With DFT (PBEsol), we obtain for calcia a unit cell volume (Z = 4) of 108.3 Å³ and a volume per atom of 13.54 Å³.
Calculations on Cu72AgSi23 (space group P-6m2) with DFT (PBEsol) yield a unit cell volume (96 atoms) of 1113 Å³.